Calculated properties

At the PBEsol, quasi-harmonic to first order, at constant pressure level, GaGe3Si6 in #119 shows a Cp at 300 K (PBEsol) of 216 J/(mol K).

According to PBEsol, quasi-harmonic to first order, at constant pressure, with the electrons' part, if any, Zr3B4C in #166 has a Cp at 300 K (PBEsol) of 134.4 J/(mol K).